HSE06 gives B19 VPt (+1.5% uniaxial deformation along [001]) a density of states N(E) averaged over approximately EF ± 0.2 eV of 0.780 states/eV per atom, a mean carrier speed at the Fermi energy of 4.135 10⁵ m/s, an energy difference ΔE with respect to the unstrained lattice of 2.879 meV atom⁻¹ and a uniaxial normal stress (compression negative) of 3.609 GPa. HSE06 predicts that Na2NiCl5 (space group I4mm) (remark: doubtful: it relaxed to a cell whose proportions differ from the given one's by over 8%) has a maximum spin magnetic moment on a single atom of 0.961 μB. PBEsol predicts that tetragonal RbGaTe2 (space group I4/mcm) has a formation energy from the elements of -0.7 eV/atom. r²SCAN predicts that IrPd4Pt15 (space group P4/mmm) has a magnitude of the Ir spin magnetic moment with spin-orbit coupling of 0.00 μB, a magnitude of the Pd spin magnetic moment with spin-orbit coupling of 0.00 μB, a magnitude of the Pt spin magnetic moment with spin-orbit coupling of 0.00 μB and a total spin moment (SOC included) of 0.00 μB per formula unit.